Formula	Symmetry	System	Theory	Remark	Midgap formation energy [eV]
tetragonal AuCl	#141	Cl-site O (O_{Cl}), assuming phase equilibrium with the bulk decomposition products	r²SCAN+rVV10 with HSE06 band edges	-	1.67
gamma-Si3N4	#227	Si-site Cr (Cr_{Si}), 8a (0.12, 0.12, 0.12), allowed μi giving the lowest defect ΔHf	r²SCAN with HSE06 band edges	-	2.18
orthorhombic ZnSiAsP	#24	Si antisite on the Zn site (Si_{Zn}), at the defect's most favorable μ limit	r²SCAN with HSE06 band edges	-	1.32
monoclinic Sr4Cu2O7	#14	O-site N (N_{O}), 2a position, fractional coordinates 0, 0, 0, equilibrated with the crystal's decomposition phases	r²SCAN with HSE06 band edges	-	4.28
tetragonal AgBiCr2O8	#82	Ag-site Sr (Sr_{Ag}), assuming phase equilibrium with the bulk decomposition products	r²SCAN with HSE06 band edges	further charges may be stable; By its imaginary polar vibration the perfect crystal would distort at 0 K, and these numbers are for the undistorted form	-0.22
tetragonal CuAlTe2	#122	Te-site vacancy (V_{Te}), at the defect's most favorable μ limit	r²SCAN+rVV10 with HSE06 band edges	further charges may be stable	2.60
trigonal SrMg2Sb2	#164	Sr self-interstitial (Sr_{i}), at the defect's most favorable μ limit	r²SCAN+rVV10 with HSE06 band edges	further charges may be stable	1.22
2H-YCuO2	-	Y-site vacancy (V_{Y}), at the defect's most favorable μ limit	r²SCAN with HSE06 band edges	further charges may be stable	1.97
monoclinic AlVO4	#12	vanadium-site vacancy (v_{V}), at the defect's most favorable μ limit	r²SCAN with HSE06 band edges	-	6.10
Al2Se3	Cc	F on Se's site, site 4a at 0.14 0.42 0.36, in the growth that favours it most	r²SCAN+rVV10 with HSE06 band edges	further charges may be stable	1.00
HgCd2S3	Cc	S on Hg's site, in the growth that favours it most	r²SCAN+rVV10 with HSE06 band edges	further charges may be stable	2.02
rhombohedral BaZrO3	#167	Zr antisite on the Ba site (Zr_{Ba}), at the defect's most favorable μ limit	r²SCAN with HSE06 band edges	further charges may be stable	-0.83